Calculated properties

AlB2-type ZrB2 (#191) / DFT (LDA) / unit cell volume (3 atoms) 29.63 Å³
YbEuPCl (#160) / DFT-r2SCAN / unit cell volume (hexagonal axes) 302.5 Å³ / number of formula units Z 3